| Compound | Symmetry | System | Method | Result |
|---|---|---|---|---|
| C54 TiSi₂ | No. 70 | - | MACE-MPA-0 (machine-learned potential) | frequency of the lowest Γ-point optical mode (negative values denote imaginary frequencies) 181.9 1/cm |
| AuGeBi | P3m1 | - | HSE | frequency of the lowest Γ-point optical mode (negative values denote imaginary frequencies) 83.99 1/cm |
| ordered CaSn₀.₅Ge₀.₅Se₂ | No. 10 | - | B3LYP | frequency of the lowest Γ-point optical mode (negative values denote imaginary frequencies) -72.16 1/cm |
| MgHgZn2Te4 | P3m1 | - | GGA-PBEsol | frequency of the lowest Γ-point optical mode (negative values denote imaginary frequencies) 23.20 1/cm |
| ilmenite-type ZnSnO₃ | - | +3.6% uniaxial strain along [0001] | GGA-PBEsol | frequency of the lowest Γ-point optical mode (negative values denote imaginary frequencies) 104.0 1/cm |
| Ba₂IrH₅ | No. 107 | - | LDA | frequency of the lowest Γ-point optical mode (negative values denote imaginary frequencies) 89.02 1/cm |
| ScPdAg | Cmcm | +1.5% shear strain between [010] and [100] | GGA-PBEsol | frequency of the lowest Γ-point optical mode (negative values denote imaginary frequencies) 60.18 1/cm |
| ordered MgGeP₁.₅Sb₀.₅ | No. 5 | - | r²SCAN | frequency of the lowest Γ-point optical mode (negative values denote imaginary frequencies) 85.56 1/cm |
| MgCN₂ | No. 122 | - | r²SCAN | frequency of the lowest Γ-point optical mode (negative values denote imaginary frequencies) 83.34 1/cm |
| TaCo₂As₂ | No. 164 | - | PET-OMat-S (machine-learned potential) | frequency of the lowest Γ-point optical mode (negative values denote imaginary frequencies) 108.5 1/cm |
| Hg₃MoN₄ | No. 31 | - | GGA-PBEsol | frequency of the lowest Γ-point optical mode (negative values denote imaginary frequencies) 15.24 1/cm |
| LaZn₃Si | No. 107 | - | PET-OMat-S (machine-learned potential) | frequency of the lowest Γ-point optical mode (negative values denote imaginary frequencies) 87.78 1/cm |
| quaternary Heusler MnCoNiSn | F-43m | -0.5% biaxial strain in the (001) plane | HSE | frequency of the lowest Γ-point optical mode (negative values denote imaginary frequencies) 187.0 1/cm |
| BaSrH₃Br | No. 12 | - | r²SCAN | frequency of the lowest Γ-point optical mode (negative values denote imaginary frequencies) 63.93 1/cm; relative permittivity ε_r (electronic contribution, averaged over directions) 3.936; long-wavelength index of refraction (isotropic average) 1.984 |
| EuAl2GaSi | I4mm | - | HSE | frequency of the lowest Γ-point optical mode (negative values denote imaginary frequencies) 103.1 1/cm |
| cubic CsCdCl3 | Pm-3m | - | GGA-PBEsol | frequency of the lowest Γ-point optical mode (negative values denote imaginary frequencies) 45.89 1/cm |